Computed values

Task: estimate the r2SCAN with HSE06 band edges result for N replacing O (NO) in Ca₂HfO₆Zr (space group P2₁/c) (Wyckoff 4e, fractional coordinates (0.14, 0.2, 0.44), defect formation energy minimized over allowed chemical potentials) (remark: further charges may be stable).
Answer: formation energy with Fermi level at valence band top (charge +3) -2.88 eV, formation energy with Fermi level at valence band top (charge 0) 2.21 eV and formation energy with Fermi level at valence band top (charge -1) 4.47 eV

Q: What does r2SCAN+rVV10 with HSE06 band edges give for F replacing S (FS) in S₃Zr (space group P2₁/m) (Wyckoff 2e, fractional coordinates (0.74, 0.25, 0.45), defect formation energy minimized over allowed chemical potentials) (remark: further charges may be stable)?
A: The formation energy with Fermi level at valence band top (charge +1) is 0.10 eV and the formation energy with Fermi level at valence band top (charge 0) is 1.97 eV.

Q: What does r2SCAN with HSE06 band edges give for Si replacing Al (SiAl) in chalcopyrite AlCuSe₂ (space group I4̄2d) (defect formation energy minimized over growth conditions) (remark: further charges may be stable)?
A: The formation energy with Fermi level at valence band top (charge +1) is -0.26 eV, the formation energy with Fermi level at valence band top (charge 0) is 1.57 eV, the formation energy with Fermi level at valence band top (charge -1) is 3.27 eV and the formation energy with Fermi level at valence band top (charge -2) is 6.33 eV.

Q: What does r2SCAN+rVV10 with HSE06 band edges give for Al replacing Ti (AlTi) in 1T-S₂Ti (space group P3̄m1) (defect formation energy minimized over growth conditions) (remark: further charges may be stable)?
A: The formation energy with Fermi level at valence band top (charge -1) is 0.89 eV.

Task: estimate the r2SCAN+rVV10 with HSE06 band edges result for Sb vacancy in zinc-blende GaSb (space group F-43m) (in the growth that favours it most) (remark: further charges may be stable).
Answer: formation energy with Fermi level at valence band top (charge +1) 2.65 eV, formation energy with Fermi level at valence band top (charge -1) 3.17 eV, formation energy with Fermi level at valence band top (charge -2) 3.83 eV and formation energy with Fermi level at valence band top (charge -3) 4.57 eV

Q: What does r2SCAN with HSE06 band edges give for La on Sr's site in Sr5V3O12F (space group P63/m) (site 4f at 1/3 2/3 0.0, in the growth that favours it most) (remark: further charges may be stable)?
A: The formation energy with Fermi level at valence band top (charge +1) is -3.94 eV and the formation energy with Fermi level at valence band top (charge 0) is 0.74 eV.

Q: What does r2SCAN with HSE06 band edges give for a Zn-on-Te antisite defect (ZnTe) in Ca₃O₁₂Te₂Zn₃ garnet (defect formation energy minimized over growth conditions)?
A: The formation energy with Fermi level at valence band top (charge -3) is 13.60 eV and the formation energy with Fermi level at valence band top (charge -4) is 17.67 eV.

Q: What does r2SCAN with HSE06 band edges give for As replacing Se (AsSe) in ScSe₂ (space group C2/m) (Wyckoff 4i, x = 0.46, y = 0, z = 0.79, growth conditions giving the defect its lowest formation energy)?
A: The formation energy with Fermi level at valence band top (charge +1) is 1.67 eV, the formation energy with Fermi level at valence band top (charge 0) is 1.75 eV and the formation energy with Fermi level at valence band top (charge -1) is 2.35 eV.

Task: estimate the r2SCAN with HSE06 band edges result for Al replacing Zn (AlZn) in Sr-hardystonite (O₇Si₂Sr₂Zn) (defect formation energy minimized over growth conditions).
Answer: formation energy with Fermi level at valence band top (charge +1) -3.75 eV and formation energy with Fermi level at valence band top (charge -1) 7.43 eV

Task: estimate the r2SCAN with HSE06 band edges result for N replacing P (NP) in zinc-blende BP (space group F4̄3m) (defect formation energy minimized over growth conditions).
Answer: formation energy with Fermi level at valence band top (charge 0) 3.09 eV and formation energy with Fermi level at valence band top (charge -1) 5.92 eV

Q: What does r2SCAN with HSE06 band edges give for Se replacing As (Se_As) in AsRuV (space group F4̄3m) (defect formation energy minimized over growth conditions) (remark: further charges may be stable)?
A: The formation energy with Fermi level at valence band top (charge +1) is 0.65 eV and the formation energy with Fermi level at valence band top (charge 0) is 1.81 eV.

Q: What does r2SCAN with HSE06 band edges give for the O self-interstitial (Oᵢ) in FK₃O₄Se (space group I4/mcm) (defect formation energy minimized over growth conditions)?
A: The formation energy with Fermi level at valence band top (charge +2) is 1.60 eV, the formation energy with Fermi level at valence band top (charge +1) is 1.59 eV, the formation energy with Fermi level at valence band top (charge 0) is 3.19 eV, the formation energy with Fermi level at valence band top (charge -1) is 6.94 eV and the formation energy with Fermi level at valence band top (charge -2) is 11.97 eV.

Q: What does r2SCAN with HSE06 band edges give for As on P's site in PtSi3P2 (space group P1) (site 1a at 0.44 0.68 0.33, in the growth that favours it most)?
A: The formation energy with Fermi level at valence band top (charge 0) is -0.03 eV.

Q: What does r2SCAN with HSE06 band edges give for the Sr self-interstitial (Srᵢ) in CN₂OSr₂ (space group R3̄m) (defect formation energy minimized over growth conditions) (remark: further charges may be stable)?
A: The formation energy with Fermi level at valence band top (charge +2) is -3.32 eV and the formation energy with Fermi level at valence band top (charge 0) is 2.93 eV.

Task: estimate the r2SCAN with HSE06 band edges result for Cl replacing O (ClO) in Lu₂O₄ (space group C2/m) (4i, frac. coords. 0.4 0 0.55, atomic μ fixed by the host's decomposition phases).
Answer: formation energy with Fermi level at valence band top (charge +1) 1.97 eV, formation energy with Fermi level at valence band top (charge 0) 4.28 eV and formation energy with Fermi level at valence band top (charge -1) 7.20 eV

Q: What does r2SCAN+rVV10 with HSE06 band edges give for Pb replacing Bi (PbBi) in BiS₃Sc (space group P2₁/m) (defect formation energy minimized over growth conditions) (remark: further charges may be stable)?
A: The formation energy with Fermi level at valence band top (charge +2) is 0.90 eV, the formation energy with Fermi level at valence band top (charge +1) is 0.97 eV, the formation energy with Fermi level at valence band top (charge 0) is 0.87 eV and the formation energy with Fermi level at valence band top (charge -1) is 1.13 eV.

Task: estimate the r2SCAN+rVV10 with HSE06 band edges result for a K vacancy (VK) in K₂S₂SeTh (space group C2/m) (Wyckoff site 2a, (x, y, z) = (0, 0, 0), atomic chemical potentials minimizing the defect formation energy) (remark: further charges may be stable).
Answer: formation energy with Fermi level at valence band top (charge +1) 1.20 eV, formation energy with Fermi level at valence band top (charge 0) 1.46 eV and formation energy with Fermi level at valence band top (charge -1) 2.35 eV

Task: estimate the r2SCAN with HSE06 band edges result for Mg replacing Sb (MgSb) in valentinite (O₃Sb₂) (defect formation energy minimized over growth conditions) (remark: further charges may be stable).
Answer: formation energy with Fermi level at valence band top (charge 0) 2.44 eV and formation energy with Fermi level at valence band top (charge -1) 2.83 eV

Task: estimate the r2SCAN with HSE06 band edges result for an Ag-on-Hg antisite defect (AgHg) in AgCuHgS₄Si (space group I4̄) (defect formation energy minimized over growth conditions).
Answer: formation energy with Fermi level at valence band top (charge 0) 0.85 eV and formation energy with Fermi level at valence band top (charge -1) 0.95 eV

Task: estimate the r2SCAN with HSE06 band edges result for a Si vacancy (VSi) in Se₃SiY (space group P2₁/c) (defect formation energy minimized over growth conditions) (remark: further charges may be stable).
Answer: formation energy with Fermi level at valence band top (charge -4) 8.97 eV

Task: estimate the r2SCAN with HSE06 band edges result for C replacing P (CP) in chalcopyrite-type GeP₂Zn (defect formation energy minimized over growth conditions).
Answer: formation energy with Fermi level at valence band top (charge 0) 2.69 eV and formation energy with Fermi level at valence band top (charge -1) 2.72 eV

Task: estimate the r2SCAN with HSE06 band edges result for a W interstitial (Wᵢ) in Ge (defect formation energy minimized over growth conditions).
Answer: formation energy with Fermi level at valence band top (charge +3) 5.26 eV, formation energy with Fermi level at valence band top (charge +2) 4.84 eV, formation energy with Fermi level at valence band top (charge +1) 4.83 eV, formation energy with Fermi level at valence band top (charge 0) 5.19 eV, formation energy with Fermi level at valence band top (charge -1) 6.29 eV and formation energy with Fermi level at valence band top (charge -2) 7.05 eV

Task: estimate the r2SCAN with HSE06 band edges result for the Sc self-interstitial (Scᵢ) in Ba₃O₉Sc₄ (space group R3̄m) (defect formation energy minimized over growth conditions) (remark: further charges may be stable).
Answer: formation energy with Fermi level at valence band top (charge +3) -6.42 eV, formation energy with Fermi level at valence band top (charge 0) 6.35 eV and formation energy with Fermi level at valence band top (charge -1) 10.78 eV

Task: estimate the r2SCAN+rVV10 with HSE06 band edges result for a Cd-on-S antisite defect (CdS) in CdS (space group P6₃mc) (Wyckoff 2b, x = 1/3, y = 2/3, z = 0.29, at the chemical potential limit most favourable to the defect) (remark: further charges may be stable).
Answer: formation energy with Fermi level at valence band top (charge +2) -0.84 eV, formation energy with Fermi level at valence band top (charge 0) 2.49 eV and formation energy with Fermi level at valence band top (charge -1) 5.04 eV

Q: What does r2SCAN with HSE06 band edges give for an O vacancy (VO) in In₃O₄P (space group P6₃) (Wyckoff 2b, x = 1/3, y = 2/3, z = 0.19, at the chemical potential limit most favourable to the defect) (remark: further charges may be stable)?
A: The formation energy with Fermi level at valence band top (charge 0) is 1.30 eV.

Q: What does r2SCAN+rVV10 with HSE06 band edges give for the Mo self-interstitial (Moᵢ) in 2H-MoSe₂ (space group P6₃/mmc) (defect formation energy minimized over growth conditions)?
A: The formation energy with Fermi level at valence band top (charge +3) is 2.67 eV, the formation energy with Fermi level at valence band top (charge +1) is 3.67 eV, the formation energy with Fermi level at valence band top (charge 0) is 4.82 eV, the formation energy with Fermi level at valence band top (charge -1) is 6.00 eV, the formation energy with Fermi level at valence band top (charge -2) is 7.37 eV and the formation energy with Fermi level at valence band top (charge -3) is 8.91 eV.

Q: What does r2SCAN with HSE06 band edges give for the F self-interstitial (Fᵢ) in scheelite-type F₄SrZn (defect formation energy minimized over growth conditions) (remark: further charges may be stable)?
A: The formation energy with Fermi level at valence band top (charge +1) is 0.93 eV, the formation energy with Fermi level at valence band top (charge 0) is 0.34 eV and the formation energy with Fermi level at valence band top (charge -1) is 3.18 eV.

Q: What does r2SCAN with HSE06 band edges give for P replacing Si (PSi) in CSi (space group P6₃mc) (Wyckoff 2b, x = 1/3, y = 2/3, z = 0.44, at the chemical potential limit most favourable to the defect) (remark: further charges may be stable)?
A: The formation energy with Fermi level at valence band top (charge +1) is -1.37 eV and the formation energy with Fermi level at valence band top (charge 0) is 1.44 eV.

Task: estimate the r2SCAN with HSE06 band edges result for interstitial H in Na2PtH6 (space group Fm-3m) (in equilibrium with the phases into which the crystal would decompose).
Answer: formation energy with Fermi level at valence band top (charge +1) -1.09 eV, formation energy with Fermi level at valence band top (charge 0) 2.06 eV and formation energy with Fermi level at valence band top (charge -1) 5.85 eV

Task: estimate the r2SCAN+rVV10 with HSE06 band edges result for N replacing Te (NTe) in Sb₂Te₃ (space group C2/m) (Wyckoff 4i, x = 0.36, y = 0, z = 0.5, growth conditions giving the defect its lowest formation energy) (remark: further charges may be stable).
Answer: formation energy with Fermi level at valence band top (charge +1) 2.65 eV and formation energy with Fermi level at valence band top (charge -1) 2.67 eV

Q: What does r2SCAN with HSE06 band edges give for Fe replacing Cu (FeCu) in Bi₂CuKS₄ (space group Cmc2₁) (defect formation energy minimized over growth conditions) (remark: further charges may be stable)?
A: The formation energy with Fermi level at valence band top (charge +2) is -0.89 eV, the formation energy with Fermi level at valence band top (charge +1) is -0.02 eV, the formation energy with Fermi level at valence band top (charge 0) is 1.45 eV, the formation energy with Fermi level at valence band top (charge -1) is 3.22 eV, the formation energy with Fermi level at valence band top (charge -2) is 4.88 eV and the formation energy with Fermi level at valence band top (charge -3) is 6.94 eV.

Q: What does r2SCAN with HSE06 band edges give for As replacing Ge (AsGe) in cristobalite-type GeO₂ (space group P4₁2₁2) (defect formation energy minimized over growth conditions)?
A: The formation energy with Fermi level at valence band top (charge +1) is -2.81 eV and the formation energy with Fermi level at valence band top (charge -1) is 5.13 eV.